First-principles data

When YRhIr2B [P4/mmm, No. 123] is calculated with r2SCAN, the unscreened plasma energy of free electrons is 3.91 eV, the lowest plasmon is 14.04 eV, the sunlight absorbed by an opaque piece is 49 %, the daylight through a 10 nm film is 21 %, the width of hyperbolic range is 0.00 eV and the mean interband ε2 from 800 to 2500 nm is 18.

We ran r2SCAN+rVV10 with HSE06 band edges on cadmium-site lithium (LiCd) in sphalerite-type CdTe (in the growth that favours it most) and found that its formation energy with Fermi level in mid gap is 0.19 eV.

We ran HSE06+D3 on HfSbSiSe6 [C2/m, No. 12] and found that its magnetic moment is 0.00 μB per atom.

We ran r2SCAN on CaScMg2 [P4/mmm] and found that its states at the Fermi level is 0.73 per eV per atom.

We ran r2SCAN on LaCu2In2 [C2/m] and found that its elastic constant (C44) is 52.1 GPa, its elastic constant (C55) is 36.3 GPa, its elastic constant (C66) is 8.0 GPa, its elastic constant (C15) is -6.2 GPa, its elastic constant (C25) is 8.2 GPa and its elastic constant (C35) is -18.3 GPa.

When the (10-10) face of sudburyite (PdSb) [P63/mmc, No. 194] (Sb termination above 2 Pd) is calculated with r2SCAN, the work function is 4.68 eV.

When LaHfPd6 [Fm-3m, No. 225] is calculated with r2SCAN, the volume is 17.0 Å³ per atom.

When PdCu2Au [I4/mmm, No. 139] is calculated with r2SCAN, the reflectance (450 nm) is 55 %, the reflectance (550 nm) is 61 %, the reflectance (633 nm) is 65 % and the reflectance (650 nm) is 66 %.

When Ti6VGa5 [P2/m, No. 10] is calculated with r2SCAN, the magnetic moment is 0.00 μB per atom.

When Zn2Mg2SeTe3 [R3m, No. 160] (+2% uniaxial strain along [11-20]) is calculated with HSE06, the lowest optical phonon at the zone centre (negative if imaginary) is 32.25 cm⁻¹.

When TiWNiSi3 [Amm2, No. 38] is calculated with BEEF-vdW, the volume is 13.7 Å³ per atom.

When ZrSeSI2 [P-1, No. 2] is calculated with r2SCAN+rVV10, the electron effective mass is 3.90 electron masses.